{"formula": "Nb4N5", "sg": "I4/m", "case": "(001) surface, sites: 1", "xc": "RPA, on RPBE's structures", "adsorption energy of H in the RPA [eV]": 0.11}